First-principles data

r²SCAN+U predicts that ZnNiTi(PO4)3 (No. 161) has an energy above the convex hull of 75 meV/atom, a Fermi-level density of states of 0.09 per eV per atom, an unrenormalized Sommerfeld coefficient γ0 of 3.6 mJ/(mol K²) and a crystal density of 3.55 g/cm^3.